Crystal & Space group & Method & Total spin moment [μB/formula unit] \\
\hline
Hf2S & P6_3/mmc, #194 & r2SCAN & 0.00 \\